1. Al3AuSr (No. 107): r²SCAN cell volume 213.8 Å³, number of atoms in the cell 10
2. Ca2LaO6Ru (No. 148): SevenNet-l3i5 (machine-learned potential) conventional cell volume (hexagonal axes, 30 atoms) 432.2 Å³, volume per atom 14.41 Å³
3. Ga3InTe4 (No. 156): LDA unit cell volume 239.9 Å³, number of atoms in the cell 8, volume per atom 29.98 Å³
4. Nd7O4Se8V (No. 55): r²SCAN unit cell volume 916.8 Å³, number of formula units Z 2
5. NbS4V (No. 187): PBE+D3(BJ) volume of the conventional unit cell 106.0 Å³, number of formula units Z 1
6. BaFe2O6Pr (No. 139): r²SCAN cell volume 478.4 Å³, number of atoms in the cell 40
7. AlGa (No. 12): r²SCAN volume of the conventional unit cell 157.2 Å³, number of atoms in the cell 8
8. Ag5VZn4 (No. 123): r²SCAN unit cell volume 156.8 Å³, number of atoms in the cell 10, volume per atom 15.68 Å³
9. fluorite-type AuIn2: r²SCAN unit cell volume 283.0 Å³, number of formula units Z 4
10. CdPd2Ra2 (No. 71): r²SCAN volume of the conventional unit cell 300.8 Å³, number of atoms in the cell 10
11. BiGeSbTe4 (No. 119): MACE-MPA-0 (machine-learned potential) unit cell volume 460.4 Å³, number of formula units Z 2, volume per atom 32.88 Å³
12. Hf3Ir2Y (No. 26): r²SCAN unit cell volume (Z = 2) 250.7 Å³, volume per atom 20.89 Å³